r2SCAN+rVV10 predicts that K2TlInTe4 (I-42m) has a field gradient Vzz (K) of 1.12 ×10²¹ V/m², a field gradient's asymmetry (K) of 0.29, a quadrupole coupling size (K) of 1.63 MHz, a highest NQR line (K) of 0.827 MHz, a field gradient Vzz (Tl) of -5.62 ×10²¹ V/m² and a field gradient's asymmetry (Tl) of 0.00. r²SCAN predicts that hexagonal Ti4GaPN2 (P-6m2) has a field gradient Vzz (N) of 0.05 ×10²¹ V/m², a field gradient's asymmetry (N) of 0.00, a quadrupole coupling size (N) of 0.026 MHz and a highest NQR line (N) of 0.019 MHz. r²SCAN predicts that tetragonal Ca2Cu3ZnSn4 (P-4m2) has a field gradient Vzz (Ca) of 1.22 ×10²¹ V/m², a field gradient's asymmetry (Ca) of 0.26, a quadrupole coupling size (Ca) of 1.20 MHz, a highest NQR line (Ca) of 0.256 MHz, a field gradient Vzz (Zn) of -1.63 ×10²¹ V/m² and a field gradient's asymmetry (Zn) of 0.00. r²SCAN gives cubic BaPtP (P213) a field gradient Vzz (Ba) of -5.88 ×10²¹ V/m², a field gradient's asymmetry (Ba) of 0.00, a quadrupole coupling size (Ba) of 33.6 MHz, a highest NQR line (Ba) of 16.8 MHz, a field gradient Vzz (P) of -2.15 ×10²¹ V/m² and a field gradient's asymmetry (P) of 0.00. r²SCAN predicts that monoclinic Li2Cd2TeO6 (C2/m) has a field gradient Vzz (Te) of 2.34 ×10²¹ V/m² and a field gradient's asymmetry (Te) of 0.26. r²SCAN gives orthorhombic Cs4Zn2PbGe (Amm2) a field gradient Vzz (Ge) of -2.51 ×10²¹ V/m², a field gradient's asymmetry (Ge) of 0.50, a quadrupole coupling size (Ge) of 11.9 MHz and a highest NQR line (Ge) of 1.94 MHz. r²SCAN gives tetragonal Sr2Rh3PtSn4 (P-4m2) a field gradient Vzz (Sr) of 1.28 ×10²¹ V/m², a field gradient's asymmetry (Sr) of 0.19, a quadrupole coupling size (Sr) of 9.47 MHz and a highest NQR line (Sr) of 1.57 MHz. r²SCAN predicts that tetragonal Sc2Pt2Zn (P4/mbm) has a field gradient Vzz (Sc) of 3.35 ×10²¹ V/m², a field gradient's asymmetry (Sc) of 0.08, a quadrupole coupling size (Sc) of 17.8 MHz, a highest NQR line (Sc) of 3.82 MHz, a field gradient Vzz (Zn) of 7.50 ×10²¹ V/m² and a field gradient's asymmetry (Zn) of 0.00. r²SCAN predicts that orthorhombic LaCoGa2 (Cmmm) has a field gradient Vzz (La) of 7.57 ×10²¹ V/m², a field gradient's asymmetry (La) of 0.07, a quadrupole coupling size (La) of 37.7 MHz, a highest NQR line (La) of 8.07 MHz, a field gradient Vzz (Co) of -5.84 ×10²¹ V/m² and a field gradient's asymmetry (Co) of 0.44. r²SCAN gives LaMnRuSi2 (I-4m2) a field gradient Vzz (La) of -7.45 ×10²¹ V/m², a field gradient's asymmetry (La) of 0.00, a quadrupole coupling size (La) of 37.1 MHz, a highest NQR line (La) of 7.96 MHz, a field gradient Vzz (Mn) of 1.59 ×10²¹ V/m² and a field gradient's asymmetry (Mn) of 0.00. r²SCAN gives cubic Mg3Co2Si (Fd-3m) a field gradient Vzz (Mg) of -1.54 ×10²¹ V/m², a field gradient's asymmetry (Mg) of 0.56, a quadrupole coupling size (Mg) of 7.42 MHz, a highest NQR line (Mg) of 2.11 MHz, a field gradient Vzz (Co) of 0.73 ×10²¹ V/m² and a field gradient's asymmetry (Co) of 0.00. r2SCAN+rVV10 gives orthorhombic FrNaHgTe2 (Cmme) a field gradient Vzz (Fr) of 4.36 ×10²¹ V/m², a field gradient's asymmetry (Fr) of 0.99, a field gradient Vzz (Na) of -0.32 ×10²¹ V/m², a field gradient's asymmetry (Na) of 0.61, a quadrupole coupling size (Na) of 0.804 MHz and a highest NQR line (Na) of 0.427 MHz. r²SCAN gives tetragonal Ta2FeRu5B2 (P4/mbm) a field gradient Vzz (Ta) of 10.8 ×10²¹ V/m², a field gradient's asymmetry (Ta) of 0.56, a quadrupole coupling size (Ta) of 828 MHz, a highest NQR line (Ta) of 172 MHz, a field gradient Vzz (Fe) of -0.95 ×10²¹ V/m² and a field gradient's asymmetry (Fe) of 0.00. r²SCAN gives tetragonal La2Rh3CuAs4 (P-4m2) a field gradient Vzz (La) of -1.84 ×10²¹ V/m², a field gradient's asymmetry (La) of 0.37, a quadrupole coupling size (La) of 9.16 MHz, a highest NQR line (La) of 1.94 MHz, a field gradient Vzz (Cu) of 0.54 ×10²¹ V/m² and a field gradient's asymmetry (Cu) of 0.00. r2SCAN+rVV10 gives orthorhombic Sn5SbSe7 (Cmcm) a field gradient Vzz (Sb) of -7.84 ×10²¹ V/m², a field gradient's asymmetry (Sb) of 0.01, a quadrupole coupling size (Sb) of 103 MHz and a highest NQR line (Sb) of 30.9 MHz. r²SCAN predicts that cubic BiPd6O8 (Fm-3m) has a field gradient Vzz (Bi) of 0.00 ×10²¹ V/m², a field gradient Vzz (O) of -6.41 ×10²¹ V/m², a field gradient's asymmetry (O) of 0.00, a quadrupole coupling size (O) of 3.97 MHz and a highest NQR line (O) of 1.19 MHz. r²SCAN gives KCuHfSe2S (Cmcm) a field gradient Vzz (K) of 1.13 ×10²¹ V/m², a field gradient's asymmetry (K) of 0.31, a quadrupole coupling size (K) of 1.65 MHz, a highest NQR line (K) of 0.837 MHz, a field gradient Vzz (Cu) of 1.85 ×10²¹ V/m² and a field gradient's asymmetry (Cu) of 0.53. r²SCAN gives orthorhombic WCo5Pt6 (Cmmm) a field gradient Vzz (W) of -3.32 ×10²¹ V/m². r²SCAN gives monoclinic NaLiThS3 (P21/m) a field gradient Vzz (Na) of 0.23 ×10²¹ V/m², a field gradient's asymmetry (Na) of 0.39, a quadrupole coupling size (Na) of 0.566 MHz, a highest NQR line (Na) of 0.290 MHz, a field gradient Vzz (Li) of 0.073 ×10²¹ V/m² and a field gradient's asymmetry (Li) of 0.06. r2SCAN+rVV10 predicts that trigonal NaBaScBr6 (P-31c) has a field gradient Vzz (Br) of 12.8 ×10²¹ V/m², a field gradient's asymmetry (Br) of 0.44, a quadrupole coupling size (Br) of 95.2 MHz and a highest NQR line (Br) of 49.1 MHz. r2SCAN+U gives MnCrGeF6 (Cc) a field gradient Vzz (Mn) of 7.94 ×10²¹ V/m², a field gradient's asymmetry (Mn) of 0.30, a quadrupole coupling size (Mn) of 63.4 MHz, a highest NQR line (Mn) of 18.7 MHz, a field gradient Vzz (Cr) of -1.26 ×10²¹ V/m² and a field gradient's asymmetry (Cr) of 0.34. r²SCAN gives Pr3TaO7 (Cmcm) a field gradient Vzz (Ta) of 13.7 ×10²¹ V/m², a field gradient's asymmetry (Ta) of 0.59, a quadrupole coupling size (Ta) of 1051 MHz and a highest NQR line (Ta) of 217 MHz. r²SCAN predicts that orthorhombic Ti3V2Al3 (Immm) has a field gradient Vzz (V) of -2.64 ×10²¹ V/m², a field gradient's asymmetry (V) of 0.71, a quadrupole coupling size (V) of 3.32 MHz and a highest NQR line (V) of 0.673 MHz. r²SCAN gives monoclinic Sr2Ca2Ga3 (C2/m) a field gradient Vzz (Sr) of 2.96 ×10²¹ V/m², a field gradient's asymmetry (Sr) of 0.49, a quadrupole coupling size (Sr) of 21.8 MHz, a highest NQR line (Sr) of 3.57 MHz, a field gradient Vzz (Ca) of -0.99 ×10²¹ V/m² and a field gradient's asymmetry (Ca) of 0.13.